* Sr₈Rh₃RuO₁₆ (space group I4̄): DFT-r2SCAN elastic constant C11 212 GPa, elastic constant C12 105 GPa, elastic constant C13 94.3 GPa, elastic constant C33 223 GPa, elastic constant C44 50.0 GPa, elastic constant C66 91.3 GPa
* La₂O₃ (lanthanum(III) oxide) (space group R3̄c), T = 300 K: DFT-r2SCAN frequency ω at which the normalized cumulative κL reaches 50% 49 cm^-1, frequency ω at which the normalized cumulative κL reaches 90% 138 cm^-1
* gamma′-trinickel aluminide, (001) plane strained biaxially by +0.8%: r²SCAN+rVV10 magnetic moment 0.2 μB/atom [measured: unstrained Ni3Al (L12, Pm-3m): saturation moment per atom = 0.0575 μB]
* CrTa2O5N (space group Pmn21): r²SCAN+U average Cr Bader charge 1.90 e, average Ta Bader charge 2.96 e, average O Bader charge -1.27 e, average N Bader charge -1.47 e
* La5Au3 (space group P63/mcm): DFT-r2SCAN D(EF) with spin-orbit interaction 0.96 per eV per atom
* SnGe₄Si (space group Imm2), pressurized to 3 GPa: SevenNet-l3i5 (machine-learned potential) min. optical phonon freq. at Γ (imag. as negative) 55.61 cm^-1
* SnGe₃ (space group P4̄m2): DFT-r2SCAN thermal expansion coefficient along the a axis at 300 K 7.1 10⁻⁶/K, axial thermal expansivity (1/b)(db/dT) at 300 K 7.1 10⁻⁶/K, αc(300 K) 6.3 10⁻⁶/K
* alpha-gallium trifluoride, interstitial hydrogen atom, optimal growth conditions for forming the defect: r²SCAN with HSE06 band edges (remark: further charges may be stable) defect formation energy of the +1 charge state for EF at the valence band edge -3.75 eV, defect formation energy of the -1 charge state for EF at the valence band edge 9.78 eV
* Ca₂Pt₂Cu (space group C2/c): DFT-r2SCAN real dielectric function ε1(633 nm) 0.60, ε2 at 633 nm 14
* Zr₂VAlN (space group P4/mmm): DFT-r2SCAN imaginary part of the dielectric constant due to interband transitions at 3 eV 18, imaginary part of the dielectric constant due to interband transitions at 5 eV 9.0
* Ce7Ni3 (space group P63mc): r²SCAN+rVV10 (remark: it relaxed far from the starting structure) cell volume per atom 23 Å^3/atom
* SnSiSe4 (space group P-42c): r²SCAN+rVV10 and r²SCAN maximum TSM electromechanical coupling k² 0.6 %, largest effective e31 of a substrate-clamped film 0.11 C/m², largest energy harvesting figure of merit e31,f²/ε 0.13 GPa
* Pb₄LuSb₃O₁₃ (space group R3m): DFT-r2SCAN basal-plane hole effective mass 2.1 mₑ
* Sc₂PbSnO₆ (space group R3), (0001) plane strained biaxially by +3%: SevenNet-l3i5 (machine-learned potential) cell volume per atom 14 Å^3/atom
* frolovite (calcium tetrahydroxyborate): DFT-HSE06 electronic contribution to the dielectric constant 2.49, refractive index 1.58, refractive index anisotropy (Δn) 0.031, sub-bandgap reflectance 0.050, electronic polarizability 11.2 Å³ per formula unit [measured: refractive index = 1.572 (frolovite, at 589 nm)]
* K₃Ge(OH)S₃·H₂O (space group P1̄): r²SCAN shifted to the HSE06 gap direct optical absorption onset E_onset at 1 μm⁻¹ 4.63 eV, computed optical absorption onset relative to Eg 0.35 eV, direct optical absorption onset E_onset at 10 μm⁻¹ 5.07 eV, direct absorption coefficient at 589 nm 0.00 per μm, maximum theoretical PV efficiency for a 0.5-micrometer-thick absorber (direct absorption only) 0.0 %
* monoclinic lanthanum orthovanadate, iridium substituting for vanadium, site fraction 1/4: TM computed energy of the lowest unoccupied state relative to the highest occupied state 1.230 eV
* MgZn₅S₅Se (space group P3m1): HSEsol conduction-band effective mass 0.19 mₑ
* NaSb₂Si₂O₆N (space group R32): the RPA on formation and cohesion (on r²SCAN's orbitals) ΔEf^RPA -1.93 eV per atom, RPA atomization energy per atom 4.84 eV per atom
* HfZr2GeO8 (space group I-42m): DFT-r2SCAN cell volume per atom 11 Å^3/atom
* NbMo₅PtAg (space group Pmm2), gold substituting for silver, site fraction 1/4: DFT-r2SCAN substitutional energy -1.0 eV
* NiRh₂S₄ (space group C2/m): DFT-r2SCAN compression modulus 93 GPa
* amorphous Si8Te52S40: r²SCAN+rVV10 (remark: a learned potential made the glass) harmonic phonon specific heat at 500 K 0.297 J/(g K), harmonic phonon specific heat at 600 K 0.299 J/(g K)
* Ba₂AgCuP₂ (space group P6̄m2): DFT-PBEsol cell volume per atom 24 Å^3/atom